Simulation summary

compound, space group, method, remark, ΔE_mix vs. Pmn21 Zn2InPN4 and Pmn21 Zn2InAsN4 [meV atom⁻¹]
Zn4In2AsPN8, Pm, mBEEF, doubtful: it includes the strain energy of another functional's geometry, 4.349